Computed values

## AsCsS₂Y₂ in P3̄m1, #164
r²SCAN results
mass density: 4.49 g cm⁻³
energy relative to competing phases: 7 meV per atom
cohesive energy: 4.98 eV atom⁻¹

## Sr4Ti3O10 in I4/mmm
r2SCAN+rVV10 results
mass density: 5.11 g cm⁻³
energy relative to competing phases: 0 meV per atom
cohesive energy: 6.49 eV atom⁻¹

## Cu3GaO3 in P63/mmc
r²SCAN results
mass density: 6.46 g cm⁻³
energy relative to competing phases: 276 meV per atom
cohesive energy: 4.10 eV atom⁻¹
DOS at the Fermi level: 0.30 per eV per atom

## a-Fe–Zr–Cr–B (72 at.% Fe, 7 at.% Zr, 6 at.% Cr and 15 at.% B)
r²SCAN results
remark: a learned potential made the glass
ρ: 7.262 g cm⁻³
energy of formation ΔEf: 0.051 eV atom⁻¹

## ScNb2O6 in P21/c
r²SCAN results
mass density: 5.08 g cm⁻³

## Al₂Ni₉V in P4/mmm, #123
r²SCAN results
mass density: 8.04 g cm⁻³
energy relative to competing phases: -2 meV per atom
cohesive energy: 4.85 eV atom⁻¹
DOS at the Fermi level: 0.50 per eV per atom

## In₄MgNi in I4/mcm, #140
r²SCAN results
mass density: 7.10 g cm⁻³
energy relative to competing phases: 34 meV per atom
cohesive energy: 2.77 eV atom⁻¹
DOS at the Fermi level: 0.40 per eV per atom

## BiInSe₅W in Pca2₁, #29
r2SCAN+rVV10 results
mass density: 7.33 g cm⁻³
energy relative to competing phases: 265 meV per atom
cohesive energy: 3.70 eV atom⁻¹
DOS at the Fermi level: 0.20 per eV per atom

## amorphous As24Ga5Se71
r2SCAN+rVV10 results
remark: a learned potential made the glass
ρ: 4.471 g cm⁻³
Young's modulus E: 16.676 GPa
average coordination number: 2.370
average nearest-neighbor bond length: 2.410 angstrom
energy of formation ΔEf: -0.066 eV atom⁻¹

## Nb₂O₈TiZn in P2, #3
r2SCAN+rVV10 results
mass density: 5.40 g cm⁻³
energy relative to competing phases: 20 meV per atom
cohesive energy: 6.43 eV atom⁻¹

## BeHgO₂ in I4̄2d, #122
r2SCAN+rVV10 results
mass density: 9.38 g cm⁻³
energy relative to competing phases: 136 meV per atom
cohesive energy: 4.18 eV atom⁻¹

## melt-quenched amorphous Ga–Si–Se (10 at.% Ga, 28 at.% Si and 62 at.% Se)
r2SCAN+rVV10 results
remark: a learned potential made the glass
ρ: 3.610 g cm⁻³
Young's modulus E: 21.259 GPa
average coordination number: 2.813
average nearest-neighbor bond length: 2.334 angstrom
energy of formation ΔEf: -0.402 eV atom⁻¹